DFT results

[r2SCAN] Ga4Ir3MgLa2 in P-4m2: formation energy relative to the convex hull = 69 meV per atom, cohesive energy (E_coh) = 4.93 eV/atom, total density of states (TDOS) at E_F = 0.77 per eV per atom, unrenormalized Sommerfeld coefficient γ_0 = 18.1 mJ/(mol K²), density = 9.82 g/cm³, formation energy per atom including spin-orbit coupling = -0.699 eV/atom
[r2SCAN] PaCo3P in I4mm: formation energy relative to the convex hull = 101 meV per atom, cohesive energy (E_coh) = 5.34 eV/atom, total density of states (TDOS) at E_F = 0.53 per eV per atom, unrenormalized Sommerfeld coefficient γ_0 = 6.25 mJ/(mol K²), density = 10.79 g/cm³, formation energy per atom including spin-orbit coupling = -0.573 eV/atom
[r2SCAN] InLaCa in P63/mmc: formation energy relative to the convex hull = 0.0 meV per atom, cohesive energy (E_coh) = 3.37 eV/atom, total density of states (TDOS) at E_F = 0.15 per eV per atom, unrenormalized Sommerfeld coefficient γ_0 = 1.08 mJ/(mol K²), density = 5.05 g/cm³
[r2SCAN] Cu5Pd6Mn in Cmmm: formation energy relative to the convex hull = 0.0 meV per atom, cohesive energy (E_coh) = 4.16 eV/atom, total density of states (TDOS) at E_F = 0.25 per eV per atom, unrenormalized Sommerfeld coefficient γ_0 = 7.0 mJ/(mol K²), density = 10.38 g/cm³